Computed values

Q: What does r²SCAN give for Pt4B3 (C2/c)?
A: The principal plasma energy ratio ħω_p,mid/ħω_p,max is 0.97, the solar-weighted absorptance of a planar surface is 40 %, the luminous transmittance in daylight (10 nm film) is 23 %, the negative of the ratio of the real to the imaginary part of the permittivity at 633 nm is 0.10, the reflectance at 633 nm is 58 % and the polarization contrast in reflectance at 633 nm is 13 points.

Task: estimate the r²SCAN result for Heusler Pd2MnSn.
Answer: principal plasma energy ratio ħω_p,mid/ħω_p,max 1, solar-weighted absorptance of a planar surface 38 %, luminous transmittance in daylight (10 nm film) 51 %, negative of the ratio of the real to the imaginary part of the permittivity at 633 nm 0.54, reflectance at 633 nm 52 % and polarization contrast in reflectance at 633 nm 0 points